Calculated properties

We ran r2SCAN shifted to the HSE06 gap on KVO$_{2}$(IO$_{3}$)$_{2}$·H$_{2}$O (#19) and found that its n$_{a}$(589 nm) is 1.91, its refractive index for 589 nm light polarised parallel to the b-axis is 1.97 and its refractive index n$_{c}$ at 589 nm is 2.00.
We ran r2SCAN+U shifted to the HSE06 gap on Pb2VOF6 (C2/c) and found that its n(589 nm) at 41° from c is 1.75, its real part of the refractive index at 589 nm with the electric field 43° off the a axis is 1.83 and its refractive index for 589 nm light polarised parallel to the b-axis is 1.83.